DFT results

Ir₂MnW (P4/mmm, No. 123) by r2SCAN -> theoretical band gap with spin-orbit coupling 0.00 eV